Calculated properties

Y6Zn2S (space group P21/c) / r2SCAN / nearest neighbours (Y–S) 2.71 Å / nearest neighbours (Y–Zn) 2.95 Å
BaTeO3 (space group P21/m) / r2SCAN / mean Bader charge (Ba) 1.66 e / mean Bader charge (Te) 2.21 e / mean Bader charge (O) -1.29 e
orthorhombic Ca2Si / r2SCAN / energy above hull 0.0 meV/atom / cohesive energy 3.49 eV/atom / density 2.18 g/cm³ [experimental value: density = 2.12 g/cm³ (X-ray density)]
TaPt (110) surface (space group Cmcm), 10.8 Å film / r2SCAN / work function 4.26 eV
Sm2Ta3O8S2 (121) surface (space group Pnnm) / r2SCAN (remark: perhaps lowered by a distortion) / surface energy 1.12 J/m2
K2CaCeSe4 (space group P2/m) / r2SCAN+rVV10 / electron density of states mass 38 m_e / effective density of conduction states at 300 K 5.9e+21 per cm³ / distance to the next conduction band 0.00 eV / hole mass 1.6 m_e / hole density of states mass 2.1 m_e / effective density of valence states at 300 K 7.7e+19 per cm³
Ir3PtAl4 (space group P4/mmm) / PBEsol / bulk modulus 232 GPa
Ag4BiF7 (space group C2/m) / r2SCAN+rVV10 / field gradient Vzz (Bi) 15.6 ×10²¹ V/m² / field gradient's asymmetry (Bi) 0.79 / quadrupole coupling size (Bi) 159 MHz / highest NQR line (Bi) 25.1 MHz
FeCo2 (space group P4/mmm) / r2SCAN / shear modulus 113 GPa / Young's modulus 286 GPa
FeCo5Ga6 (space group Immm) / r2SCAN+DMFT at 600 K with a fixed double counting, paramagnetic / paramagnet's gap by DMFT 0.0 eV / mass enhancement by DMFT 1.46 / electronic heat capacity coefficient γ by DMFT, per formula unit 15.3 mJ/(mol K²) / instantaneous local moment by DMFT 1.735 μB / lasting local moment by DMFT 0.29 μB
Zr5PdIn4 (space group P4/mmm) / r2SCAN / field gradient Vzz (Pd) -1.09 ×10²¹ V/m² / field gradient's asymmetry (Pd) 0.00 / quadrupole coupling size (Pd) 17.3 MHz / highest NQR line (Pd) 5.20 MHz
Ag5(PO4)Se (space group P4/nmm) / r2SCAN / elastic constant (C11) 88.6 GPa / elastic constant (C12) 56.2 GPa / elastic constant (C13) 60.4 GPa / elastic constant (C33) 99.7 GPa / elastic constant (C44) 25.8 GPa / elastic constant (C66) 27.2 GPa
Fm-3m Na2Te(110) on I-42d CaGeN2(110) / r2SCAN+rVV10 with HSE06 band edges / valence offset (film less substrate) -0.226 eV / conduction offset (film less substrate) -1.52 eV
Ca3MoO6 (space group R-3), (21-34) surface / r2SCAN / surface energy 0.95 J/m2
SrFe(PO4)2 (space group P-1) / HSE06 / calculated least direct gap 1.34 eV
V3O2(BO3) (space group P21212) / HSE06 / calculated least direct gap 1.27 eV
BaTe2O6 (space group Cmcm), O monovacancy (V_O), site 16h at 0.24 0.11 0.04 / r2SCAN with HSE06 band edges (remark: further charges may be stable) / zero phonon line (hole capture at charge +1) 1.69 eV / relaxation energy (hole capture at charge +1) 1.46 eV / mean phonon energy (hole capture at charge +1) 46 meV / lower bound on the Huang Rhys factor (hole capture at charge +1) 31.9 / classical barrier to nonradiative capture (hole capture at charge +1) 0.01 eV
α-LiMgP / r2SCAN / volume 17.9 Å³/atom
Ir3InGa2 (space group P4/mmm) / r2SCAN / reflectance (450 nm) 41 % / reflectance (550 nm) 46 % / reflectance (633 nm) 49 % / reflectance (650 nm) 50 %
CaMnGeO4 (space group Pnma) / HSE06 / electronic permittivity 3.12 / refractive index 1.77 / birefringence 0.094 / reflectance below the gap 0.077 / electronic polarisability 9.33 Å³ per formula unit
ordered ScMg1.5Hg1.5 (space group P63/mcm) / r2SCAN / magnetic moment 0.00 μB/atom
NiSi(001)/BaCl2(100) interface / r2SCAN+rVV10 (remark: this method failed a lab check: work of separation) / work of separation 0.526 J/m²
RaMn2P2 (space group I4/mmm) / r2SCAN with spin–orbit coupling / magnetic anisotropy constant 0.44 MJ/m³ / magnetic anisotropy energy 0.15 meV per magnetic atom
BaCa2S3 (space group Immm) / PBEsol / mean electronic relative permittivity 5.171 / long-wavelength refractive index (mean over directions) 2.274
La2USe5 (space group Pnma) / r2SCAN+rVV10 / distance to the next valence band of its spin 0.17 eV
LaTiP2 (space group R-3m) / PBEsol / density 5.193 g/cm³ / mean distance to the nearest neighbour 2.633 Å / lattice constant a 3.800 Å / lattice constant c 19.08 Å / mean distance from the Ti site to its 6 nearest neighbours 2.546 Å
CrPo2 (space group Pnnm) / r2SCAN+rVV10 / mean Bader basin volume (Cr) 14.1 Å³ / mean Bader basin volume (Po) 36.3 Å³
In2S2Se (001) surface (space group C2/c), 11.9 Å film / TM / surface electron affinity 5.03 eV
HfNbMn2 (space group P4/mmm) / rev-vdW-DF2 / volume 14.8 Å³/atom
amorphous AlN, interstitial Al, mean over sites / HSE06 (remark: this method missed its lab check in oxides; a learned potential made the glass; only 2 of 6 sites gave a value) / vertical level above valence band (charge +2 to +1) 2.09 eV / vertical level below conduction band (charge +2 to +1) 1.31 eV
MgZn2(AsO4)2 (space group P21/c), Mo at the As position (Mo_As) / r2SCAN with HSE06 band edges / transition level above valence band (+1/0) 3.97 eV / transition level below conduction band (+1/0) 0.92 eV / transition level above valence band (0/-1) 4.26 eV / transition level below conduction band (0/-1) 0.63 eV
As2Te2S (space group R-3m) / HSE06 with spin–orbit coupling / undoped Seebeck coefficient with scattering by density of states (600 K) -634 μV/K / undoped Seebeck coefficient with scattering by density of states (900 K) -412 μV/K